With DFT (r2SCAN), we obtain for the (10-11) surface of Mn3Ir (P63/mmc) (ending in 2 Mn over MnIr) an isotropic part of the surface stress tensor (positive for tension) of 1.8 N/m.

With DFT (r2SCAN), we obtain for the (001) monoclinic Mg₈ZnGa₂ surface (C2/m, no. 12) (Mg-terminated, with Ga beneath) an isotropic part of the surface stress tensor (positive for tension) of 1.0 N/m.

With DFT (r2SCAN), we obtain for the (100) orthorhombic Sn₂IF₃ surface (Cmcm, no. 63) (terminated by half a layer of Sn₂IF₃, with Sn₂IF₃ beneath) an isotropic part of the surface stress tensor (positive for tension) of 0.2 N/m.

With DFT (r2SCAN), we obtain for the (101) surface of SrIr2Ge2 (I4/mmm) (ending in half a plane of Sr over Ir) an isotropic part of the surface stress tensor (positive for tension) of 0.4 N/m.

With DFT (r2SCAN), we obtain for the (103) tetragonal ErCo₂B₂ surface (I4/mmm, no. 139) (Co-terminated, with B beneath) an isotropic part of the surface stress tensor (positive for tension) of 1.7 N/m.

With r2SCAN+rVV10, we obtain for the (130) orthorhombic BaLa₂Te₄ surface (Cmcm, no. 63) (BaTe-terminated, with 2 Te beneath) an isotropic part of the surface stress tensor (positive for tension) of 0.5 N/m.

With DFT (r2SCAN), we obtain for the (112) tetragonal U₄Al₇Si₅ surface (I4/mmm, no. 139) (U₄Al₇Si₅-terminated, with U₄Al₇Si₅ beneath) an isotropic part of the surface stress tensor (positive for tension) of 0.1 N/m.

With DFT (r2SCAN), we obtain for the (110) monoclinic Pt₆B surface (C2/c, no. 15) (Pt-terminated, with B, Pt and Pt beneath) an isotropic part of the surface stress tensor (positive for tension) of 1.5 N/m.